Computed values

At the DFT (r2SCAN) level, Al7PN2Sb4 [R3m] shows a volume of the unit cell (hexagonal axes) of 933.6 Å³, a number of formula units Z of 3 and a volume per atom of 22.23 Å³.

According to DFT-PBE, InSc3Al2N6 [Cm] has a cell volume V (24 atoms) of 318.6 Å³ and a volume per atom of 13.28 Å³.

According to r2SCAN+rVV10, BaMoO3Br2 [P3m1] has a volume of the conventional unit cell of 195.0 Å³ and a number of atoms in the cell of 7.

At the hybrid DFT (HSE06) level, AgHg₂AlS₄ [I-42m] shows a unit cell volume of 377.4 Å³ and a number of atoms in the cell of 16.

At the DFT (r2SCAN) level, CuAg₁₂Au₅ [C2/m] shows a unit cell volume of 613.4 Å³ and a number of atoms in the cell of 36.

At the r2SCAN+rVV10 level, HgZnTe2 [I-42d] shows a volume of the conventional unit cell of 498.7 Å³ and a number of formula units Z of 4.

According to DFT (r2SCAN), Ag₃AuO₄ [P-1] has a conventional cell volume of 119.2 Å³ and a number of atoms in the cell of 8.

According to r2SCAN+rVV10, alpha-rubidium azide [I4/mcm] has a volume of the conventional unit cell of 287.5 Å³ and a number of formula units Z of 4.

According to DFT (r2SCAN), ZrTiN₂ [R-3m] has a unit-cell volume (hexagonal axes, 12 atoms) of 129.7 Å³ and a volume per atom of 10.81 Å³.

At the HISS level, CaCo₂SiGa [I4mm] shows a unit cell volume (Z = 2) of 154.7 Å³.

At the DFT-PBEsol level, CaPd₂P₂ [I4/mmm] shows a cell volume V of 162.9 Å³ and a number of atoms in the cell of 10.

According to DFT-PBEsol, cadmium telluride [P6₃/mmc] has a cell volume V (4 atoms) of 109.3 Å³.

At the DFT-PBE level, GaAl₂P₂As [P3m1] shows a cell volume of 130.5 Å³, a number of formula units Z of 1 and a volume per atom of 21.74 Å³.

According to MACE-MPA-0 (a learned potential that was trained on PBE), at its own relaxed structure and not DFT's, monoclinic chlorate of potash [P2₁/m] has a unit cell volume (Z = 2) of 191.3 Å³.

At the r2SCAN+rVV10 level, tetraarsenic trisulfide [P6₃mc] shows a unit cell volume of 432.3 Å³, a number of formula units Z of 2 and a volume per atom of 30.88 Å³.

According to DFT (r2SCAN), MnIr₂Zn [Fm-3m] has a unit cell volume of 217.3 Å³ and a number of formula units Z of 4.

At the DFT-PBEsol level, rock-salt InSe [Fm-3m] shows a cell volume V of 195.4 Å³ and a number of atoms in the cell of 8.

According to N12, manganese selenide [R-3m] has a unit cell volume (hexagonal axes, Z = 3) of 107.0 Å³.

At the AM05 level, α-NbPd₃ shows a volume of the conventional unit cell of 119.1 Å³, a number of atoms in the cell of 8 and a volume per atom of 14.89 Å³.

At the DFT-PBEsol level, Mg₄Al [I4/m] shows a unit-cell volume (Z = 2) of 210.8 Å³.

According to MS-B86bl, NbSi₂C₃ [I-4m2] has a conventional cell volume of 141.0 Å³, a number of formula units Z of 2 and a volume per atom of 11.75 Å³.

According to r2SCAN+rVV10, orthorhombic barium metasilicate has a unit-cell volume of 315.8 Å³ and a number of atoms in the cell of 20.

According to optB86b-vdW, Y₂AlSi [Amm2] has a conventional cell volume (Z = 2) of 184.6 Å³.

According to DFT-PBE, hafnium [Fm-3m] has a cell volume of 90.27 Å³ and a number of atoms in the cell of 4.

At the HSEsol level, La₃MnW₅ReO₂₄ [P1] shows a unit cell volume (34 atoms) of 489.9 Å³.

According to DFT-PBEsol, selenium [Pm-3m] has a cell volume of 21.66 Å³, a number of atoms in the cell of 1 and a volume per atom of 21.66 Å³.

At the DFT (r2SCAN) level, B₁₇C₅ [P1] shows a unit cell volume (44 atoms) of 312.4 Å³ and a volume per atom of 7.100 Å³.

According to PET-OMat-S (machine-learned potential), In₃Ga₃PAs₅ [Pmm2] has a unit-cell volume (12 atoms) of 313.5 Å³.

According to PET-OMat-S (machine-learned potential), K2CdO2 [I4/mmm] has a unit cell volume (10 atoms) of 225.0 Å³.

According to DFT (r2SCAN), niobium(V) oxide [Pba2] has a unit cell volume of 173.2 Å³ and a number of formula units Z of 2.

At the revTPSS level, Ni [Fm-3m] (remark: doubtful: the cell isn't fully relaxed) shows a volume of the unit cell of 41.40 Å³ and a number of atoms in the cell of 4.

At the mBEEF level, PtAl₄Sn [P4/mmm] shows a cell volume V of 117.1 Å³ and a number of formula units Z of 1.